Computed values

r2SCAN meta-GGA run on Ni2GeSi (P21/m) finished: real part of the relative permittivity at 633 nm = 5.3, imaginary dielectric function ε_2(633 nm) = 24
r2SCAN meta-GGA run on HfRhPtAl (I-4m2) finished: real part of the relative permittivity at 633 nm = 11, imaginary dielectric function ε_2(633 nm) = 23
r2SCAN meta-GGA run on Ir2Zn6Ga (C2/m) finished: real part of the relative permittivity at 633 nm = 4.7, imaginary dielectric function ε_2(633 nm) = 16
r2SCAN meta-GGA run on Fe4 Ta1 W1 (#216) finished: real part of the relative permittivity at 633 nm = 4.0, imaginary dielectric function ε_2(633 nm) = 32